Computed values

DFT-r2SCAN predicts that Y₃Mg₃IrPd₂ in P6̄2m, hexagonal has an Y 4d PDOS at E_F (states/eV/Y atom) of 0.93, an Ir 5d PDOS at E_F (states/eV/Ir atom) of 0.30 and a Pd 4d PDOS at E_F (states/eV/Pd atom) of 0.10.
DFT-r2SCAN gives YRuIn3 in Pm-3m an Y 4d PDOS at E_F (states/eV/Y atom) of 0.30, a Ru 4d PDOS at E_F (states/eV/Ru atom) of 0.57, an In 5s PDOS at E_F (states/eV/In atom) of 0.028 and an In 5p PDOS at E_F (states/eV/In atom) of 0.16.
DFT-r2SCAN gives Nb3Ru4Sn in Pmma a Nb 4d PDOS at E_F (states/eV/Nb atom) of 1.01, a Ru 4d PDOS at E_F (states/eV/Ru atom) of 0.78, a Sn 5s PDOS at E_F (states/eV/Sn atom) of 0.025 and a Sn 5p PDOS at E_F (states/eV/Sn atom) of 0.14.
DFT-r2SCAN gives L21 AgAuZn₂ an Ag 4d PDOS at E_F (states/eV/Ag atom) of 0.033, an Au 5d PDOS at E_F (states/eV/Au atom) of 0.053 and a Zn 3d PDOS at E_F (states/eV/Zn atom) of 0.004.
DFT-r2SCAN gives zeta-Mn₂N a Mn 3d PDOS at E_F (states/eV/Mn atom) of 0.40 and a N 2p PDOS at E_F (states/eV/N atom) of 0.090.
DFT-r2SCAN predicts that Mg₂Rh₂PdZn₅ in P4/mbm, tetragonal has a Rh 4d PDOS at E_F (states/eV/Rh atom) of 0.44, a Pd 4d PDOS at E_F (states/eV/Pd atom) of 0.20 and a Zn 3d PDOS at E_F (states/eV/Zn atom) of 0.009.
DFT-r2SCAN gives TiVW in P1̄, triclinic a Ti 3d PDOS at E_F (states/eV/Ti atom) of 1.21, a V 3d PDOS at E_F (states/eV/V atom) of 1.06 and a W 5d PDOS at E_F (states/eV/W atom) of 0.53.
DFT-r2SCAN gives LaPdAl4 in Pmma a La 5d PDOS at E_F (states/eV/La atom) of 1.02, a La 4f PDOS at E_F (states/eV/La atom) of 0.10, a Pd 4d PDOS at E_F (states/eV/Pd atom) of 0.20 and an Al 3p PDOS at E_F (states/eV/Al atom) of 0.23.
DFT-r2SCAN gives Pd6Au2In in C2/m a Pd 4d PDOS at E_F (states/eV/Pd atom) of 0.73, an Au 5d PDOS at E_F (states/eV/Au atom) of 0.16, an In 5s PDOS at E_F (states/eV/In atom) of 0.12 and an In 5p PDOS at E_F (states/eV/In atom) of 0.17.
DFT-r2SCAN gives Sc₄AuGeO in Cmcm, orthorhombic a Sc 3d PDOS at E_F (states/eV/Sc atom) of 0.72, an Au 5d PDOS at E_F (states/eV/Au atom) of 0.051, a Ge 4s PDOS at E_F (states/eV/Ge atom) of 0.002, a Ge 4p PDOS at E_F (states/eV/Ge atom) of 0.081 and an O 2p PDOS at E_F (states/eV/O atom) of 0.011.
DFT-r2SCAN predicts that Ta3Co3C in Fd-3m has a Ta 5d PDOS at E_F (states/eV/Ta atom) of 0.91, a Co 3d PDOS at E_F (states/eV/Co atom) of 1.07 and a C 2p PDOS at E_F (states/eV/C atom) of 0.10.
DFT-r2SCAN gives YPt3 in P63/mmc an Y 4d PDOS at E_F (states/eV/Y atom) of 0.24 and a Pt 5d PDOS at E_F (states/eV/Pt atom) of 0.92.